First-principles data

r2SCAN predicts that Br2CaI2Rb2 (I4/mmm) has a unit cell volume (14 atoms) of 591.9 Å³ and a volume per atom of 42.28 Å³.
PBE+D3 predicts that calcite-type gallium borate has a unit cell volume (hexagonal axes, 30 atoms) of 263.4 Å³.
MACE-MPA-0 (machine-learned potential) predicts that tetragonal palladium oxide (P42/mmc) has a cell volume of 51.91 Å³, a number of formula units Z of 2 and a volume per atom of 12.98 Å³.
MACE-MPA-0 (machine-learned potential) predicts that BiGaTe2 (C2/m) has a unit-cell volume (Z = 2) of 257.3 Å³.
r2SCAN+rVV10 predicts that Al2SiTe6 (C2/c) has a unit cell volume (Z = 4) of 1320 Å³ and a volume per atom of 36.68 Å³.
r2SCAN+rVV10 gives LaNi2Zn5 (Immm) a cell volume (16 atoms) of 256.0 Å³ and a volume per atom of 16.00 Å³.
r2SCAN predicts that wurtzite cadmium selenide has a cell volume V of 115.7 Å³, a number of formula units Z of 2 and a volume per atom of 28.93 Å³.
r2SCAN gives In5Sr6Zn (Cmmm) a unit cell volume (Z = 2) of 787.4 Å³.
r2SCAN+rVV10 predicts that AlInN2 (Pna21) has a cell volume V of 202.1 Å³ and a number of formula units Z of 4.
Stillinger-Weber (force field) gives Zn3S2Se (P3m1) a unit-cell volume (12 atoms) of 250.5 Å³ and a volume per atom of 20.87 Å³.
PET-MAD-S 1.6 (machine-learned potential) gives Au2CdSSeSnTe2 (Cm) a cell volume (16 atoms) of 464.9 Å³.
r2SCAN+rVV10 predicts that AlAuS2 (R-3m) has a unit cell volume (hexagonal axes, Z = 3) of 229.4 Å³.